crystal	space group	functional	remark	result
Cu$_{15}$Mn$_2$Sr$_2$	R-3m, No. 166	DFT (r2SCAN)	-	unit cell volume (hexagonal axes) 822.5 Å³; number of atoms in the cell 57; volume per atom 14.43 Å³
Ba$_2$Mg$_2$S$_3$Se	Pmm2, No. 25	DFT-LDA	-	cell volume 198.1 Å³; number of formula units Z 1
r-BN	R3m, No. 160	DFT-LDA	-	cell volume V (hexagonal axes) 50.97 Å³; number of atoms in the cell 6
CoFe$_2$Pt	Pmmm, No. 47	DFT-LDA	doubtful	volume of the unit cell (4 atoms) 45.86 Å³; volume per atom 11.47 Å³
ZrTi3Si3Ge	Pm	DFT (PBE)	-	unit cell volume 128.0 Å³; number of formula units Z 1; volume per atom 16.00 Å³
Cs$_2$PbS$_4$Zn$_2$	C2/m, No. 12	DFT (r2SCAN)	-	volume of the unit cell 502.0 Å³; number of formula units Z 2
AlO$_6$W$_2$	P4$_2$/mnm, No. 136	SCAN	-	volume of the conventional unit cell 183.2 Å³; number of formula units Z 2
GeInSe$_3$	P-31m, No. 162	r2SCAN+rVV10	-	volume of the conventional unit cell 256.8 Å³; number of atoms in the cell 10